First-principles data

Ni3AuIn4 in No. 229 by PBEsol+DMFT => Sommerfeld constant 7.992 mJ/(mol K²)
Ti2RuOs in No. 225, double counting: fixed, bands: r2scan, kelvin: 600 by r²SCAN+DMFT at 600 K with a fixed double counting => magnetic-ion character at the poorer band edge in DMFT, set to 0 if gapless or if a wide band determines the gap 0.00 %, electronic heat capacity coefficient by DMFT 1.6 mJ/(mol K²)